Simulation summary

Q: What does r2SCAN give for Th2BP [R-3m]?
A: The density ρ is 8.82 g/cm3, the formation energy with respect to competing phases is 173 meV per atom, the E_coh is 6.27 eV/atom and the density of states at the Fermi level is 0.33 per eV per atom.

Task: estimate the r2SCAN result for M'-LuTaO4 [P2/c].
Answer: density ρ 9.73 g/cm3
Experiment gives LuTaO4 (phase not stated) a density of 9.75 g/cm³.

Q: What does PBE give for W2NbVO8 [Cmm2]?
A: The density ρ is 7.875 g/cm3, the ⟨dNN⟩ is 1.965 angstrom, the cell parameter a is 6.825 angstrom, the b-axis length is 6.896 angstrom, the c-axis length is 5.731 angstrom and the mean nearest-neighbour (NN) distance of niobium for a coordination number of 6 is 2.087 angstrom.

Q: What does r2SCAN+D4 give for PClF4 [Cmcm]?
A: The density ρ is 2.39 g/cm3 and the formation energy with respect to competing phases is 27 meV per atom.

Task: estimate the r2SCAN result for Y2ScPt3 [Pnma].
Answer: density ρ 10.69 g/cm3, formation energy with respect to competing phases 31 meV per atom, E_coh 6.19 eV/atom and density of states at the Fermi level 0.59 per eV per atom

Task: estimate the r2SCAN result for HgAuF4 [P-1].
Answer: density ρ 8.13 g/cm3, formation energy with respect to competing phases 60 meV per atom and E_coh 2.53 eV/atom

Q: What does r2SCAN give for Rb2AuI [P4/mmm]?
A: The density ρ is 5.24 g/cm3 and the E_coh is 2.53 eV/atom.

Task: estimate the r2SCAN result for M-Nb2O5 [I4/mmm].
Answer: density ρ 4.44 g/cm3, formation energy with respect to competing phases 16 meV per atom and E_coh 6.74 eV/atom
In experiments on it, the density is 4.4 g/cm³ (M, X-ray density). In experiments on Nb2O5 (phase not stated), the cohesive energy is 6.85 eV per atom (atomization enthalpy at 298 K, from measured heats, thermochemical cycle).

Task: estimate the LDA result for RbPt4Pb [Cmmm].
Answer: density ρ 14.46 g/cm3 and density of states at the Fermi level 0.48 per eV per atom

Task: estimate the r2SCAN+rVV10 result for protactinium diantimonide (PaSb2) [P4/nmm].
Answer: density ρ 9.72 g/cm3, formation energy with respect to competing phases -126 meV per atom, E_coh 4.78 eV/atom and density of states at the Fermi level 0.76 per eV per atom

Task: estimate the r2SCAN result for TaNbSn [Pnma].
Answer: density ρ 11.45 g/cm3, formation energy with respect to competing phases 48 meV per atom, E_coh 5.94 eV/atom and density of states at the Fermi level 0.46 per eV per atom

Task: estimate the r2SCAN result for Nb2Os [I4/mmm].
Answer: density ρ 12.49 g/cm3, formation energy with respect to competing phases 71 meV per atom, E_coh 7.23 eV/atom and density of states at the Fermi level 0.61 per eV per atom